First-principles data

The (010) face of SrMgZn2F8 [Cmmm, No. 65] (film 10.6 angstroms in thickness) was studied in r2SCAN+D3(BJ), where its calculated bandgap energy equals 5.05 eV.

Ba4Zn3Fe2Ge3O16 [P21] was studied in HSE06, where its calculated bandgap energy equals 4.40 eV.

InGeSe3 [R-3, No. 148] was studied in HSE06, where its calculated bandgap energy equals 1.72 eV.

Ba4La2RuSbO12 [C2/m, No. 12] was studied in r2SCAN, where its calculated bandgap energy equals 1.54 eV.

Sr3B2N4 [Pm-3m, No. 221] was studied in HSE06, where its calculated bandgap energy equals 3.07 eV.

Tl3PmTb2S6 [C2/m, No. 12] was studied in HSE06 (remark: 4f levels left out), where its calculated bandgap energy equals 2.22 eV.

Within HSE06, Ruddlesden-Popper Sr2HfO4 is found to have a calculated bandgap energy of 5.27 eV.

Cs2HfTe3 [Cmcm, No. 63] was studied in r2SCAN+rVV10, where its calculated bandgap energy equals 1.20 eV.